Calculated properties

At the r²SCAN level, Ag5Pt7 (Pmm2, No. 25) shows a mean Bader basin volume V_Bader of Pt of 16.7 Å3 and a mean Bader basin volume V_Bader of Ag of 14.9 Å3.